Computed values

r2SCAN gives rhombohedral Sb₂Te₃ (R-3m, No. 166) a volume of the conventional unit cell (hexagonal axes) of 513.0 Å³ and a number of formula units Z of 3.

r2SCAN gives Nd₂Ir₃Pt (R-3m, No. 166) a volume of the conventional unit cell (hexagonal axes) of 335.8 Å³ and a number of atoms in the cell of 18.

r2SCAN+rVV10 gives KMnO2 (P21/m) a volume of the conventional unit cell of 106.9 Å³, a number of formula units Z of 2 and a volume per atom of 13.36 Å³.

N12 predicts that AuAg₄In (P2/m, No. 10) has a volume of the conventional unit cell of 107.1 Å³ and a number of atoms in the cell of 6.